Simulation summary

| Crystal | Space group | Case | Theory | Remark | Result |
|---|---|---|---|---|---|
| Al25Si12.5O62.5 glass (at.%) | - | interstitial Cu atom (Cu_i), mean value for the sites sampled | DFT-HSE06 | this method missed its lab check; a learned potential made the glass; HSE06 spreads holes too much in silica | vertical charge transition level above the VBM, charge -1 to 0 1.66 eV; Ec − E_vert(-1→0) 4.08 eV |
| InGaZnO4 (indium gallium zinc oxide) | P2/m | Zn vacancy adjacent to Sn incorporated on the Ga sublattice (VZn–SnGa), atomically ordered alloy | DFT-HSE06 | the host may rearrange around Sn_Ga–v_Zn(+2); a lower state of Sn_Ga–v_Zn(+2) may be missing; the host may rearrange around v_Zn(+1); a lower state of v_Zn(+1) may be missing | binding energy of the complex (p-type limit, EF = Ev, positive = bound) 0.27 eV |
| Sc2CI2 | R-3m | - | HSE06+D3 | - | mean atomic volume 21.8 Å³/atom |
| Ca2Ag2SiO5 | P2_1/m | - | DFT-r2SCAN | - | mean atomic volume 16.8 Å³/atom |